With r2SCAN+U, we obtain for Co1 F6 Mg1 [R-3] a mean Co spin magnetic moment including the spin polarization it induces of 1 Bohr magnetons.